First-principles data

Within r2SCAN+rVV10, WMoTe₃Se (P-6m2) is found to have a vib. entropy (50 K) of 22.8 J/(mol K), a vib. entropy (100 K) of 71.4 J/(mol K), a vib. entropy (200 K) of 152.4 J/(mol K), a vib. entropy (298 K) of 207.0 J/(mol K), a vib. entropy (600 K) of 308.4 J/(mol K) and a vib. entropy (1000 K) of 384.0 J/(mol K).